Ti6ZnGa [Pm-3] / DFT-r2SCAN / elastic constant (C11) 230 GPa / elastic constant (C12) 59.8 GPa / elastic constant (C44) 68.9 GPa
Sc2Ni3Zn4 [Fmmm] / DFT-r2SCAN / states at the Fermi level per eV per atom of its element (Sc 3d) 0.62 / states at the Fermi level per eV per atom of its element (Ni 3d) 0.39 / states at the Fermi level per eV per atom of its element (Zn 3d) 0.011
Zn3Si2O7 [C2221], temperature: 300 / DFT-HSE06 / lattice thermal conductivity in its best direction at 300 K by the Boltzmann equation in HSE06 13.44 W/(m K) / mean lattice thermal conductivity with one isotope of each element at 300 K by the Boltzmann equation in HSE06 12.36 W/(m K) / share of the heat-carrying phonons' scattering that is by four-phonon collisions at 300 K by the Boltzmann equation in HSE06 7.3 % / free path beyond which half of the heat is carried at 300 K by the Boltzmann equation in HSE06 111.4 nm / lattice thermal conductivity along a at 300 K by the Boltzmann equation in HSE06 12.07 W/(m K) / lattice thermal conductivity along b at 300 K by the Boltzmann equation in HSE06 10.60 W/(m K)
W$_2$V$_3$ [Fmmm], using the Ta$_2$V$_3$ cell parameters / DFT-PBEsol / lowest optical phonon at the zone centre (negative if imaginary) 84.13 cm⁻¹